Simulation summary

When antimony at the silicon position in nickel orthosilicate spinel (1 in 4) is calculated with DFT-HSE06, the computed widest gap in the density of states around EF is 1.055 eV, the computed E_LUMO − E_HOMO is 0.727 eV, the total spin magnetic moment of the cell is 15 μ_B and the largest atomic spin magnetic moment is 1.698 μ_B.
We ran HSE06@PBE on tungsten at the molybdenum position in rubidium molybdate (Rb2MoO4) in P-1, No. 2 (1 in 4) and found that its computed widest gap in the density of states around EF is 6.290 eV and its computed E_LUMO − E_HOMO is 6.290 eV.